| Crystal | Space group | Functional | Magnetic moment [μB/formula unit] |
|---|---|---|---|
| tetragonal NiPd2Cr | I-4m2 | DFT (PBEsol) | 0.00 |
| tetragonal iron tetrachloride | I-42m | r2SCAN+U+rVV10 | 4.0 |